DFT-r2SCAN gives La2Si2O7 (space group P21/c) a mean force-constant self-term for La of 202 N/m, a mean force-constant self-term for Si of 703 N/m and a mean force-constant self-term for O of 271 N/m.

r2SCAN+rVV10 gives C8H16N2O8S2 (space group P-1) a mean force-constant self-term for C of 825 N/m, a mean force-constant self-term for H of 220 N/m, a mean force-constant self-term for O of 449 N/m, a mean force-constant self-term for N of 981 N/m and a mean force-constant self-term for S of 285 N/m.

DFT-r2SCAN gives Tm2Na2B2TeO10 (space group P21/c) a mean force-constant self-term for Na of 44 N/m, a mean force-constant self-term for Tm of 265 N/m, a mean force-constant self-term for B of 627 N/m, a mean force-constant self-term for Te of 773 N/m and a mean force-constant self-term for O of 293 N/m.

DFT-r2SCAN predicts that PdNi3Ti2HfAs4 (space group Pm) has a mean force-constant self-term for Hf of 178 N/m, a mean force-constant self-term for Ti of 145 N/m, a mean force-constant self-term for Ni of 126 N/m, a mean force-constant self-term for Pd of 133 N/m and a mean force-constant self-term for As of 190 N/m.

DFT-r2SCAN gives RhV (space group Cmmm) a mean force-constant self-term for V of 152 N/m and a mean force-constant self-term for Rh of 188 N/m.

r2SCAN+rVV10 gives NaGdCl4 (space group P-1) a mean force-constant self-term for Na of 27 N/m, a mean force-constant self-term for Gd of 155 N/m and a mean force-constant self-term for Cl of 66 N/m.

DFT-r2SCAN gives VNa3O3S (space group R3c) a mean force-constant self-term for Na of 45 N/m, a mean force-constant self-term for V of 752 N/m, a mean force-constant self-term for O of 235 N/m and a mean force-constant self-term for S of 118 N/m.

DFT-r2SCAN predicts that Y2CaGe4O12 (space group Cmme) has a mean force-constant self-term for Ca of 144 N/m, a mean force-constant self-term for Y of 227 N/m, a mean force-constant self-term for Ge of 569 N/m and a mean force-constant self-term for O of 258 N/m.

DFT-r2SCAN predicts that IrBaSbO6 (space group P312) has a mean force-constant self-term for Ba of 75 N/m, a mean force-constant self-term for Ir of 694 N/m, a mean force-constant self-term for Sb of 509 N/m and a mean force-constant self-term for O of 213 N/m.

r2SCAN+rVV10 gives Ba2AuN (space group R-3m) a mean force-constant self-term for Ba of 76 N/m, a mean force-constant self-term for Au of 28 N/m and a mean force-constant self-term for N of 54 N/m.

DFT-r2SCAN gives Ti4ON3 (space group Pm-3m) a mean force-constant self-term for Ti of 164 N/m, a mean force-constant self-term for O of 194 N/m and a mean force-constant self-term for N of 227 N/m.

DFT-r2SCAN gives UNa4O5 (space group I4/m) a mean force-constant self-term for Na of 68 N/m, a mean force-constant self-term for U of 661 N/m and a mean force-constant self-term for O of 152 N/m.